{"compound": "ZrS3", "space_group": "P2_1/m", "system": "two-dimensional crystal, N = 2 layers", "method": "rVV10", "cleaving energy [J/m²]": 0.40}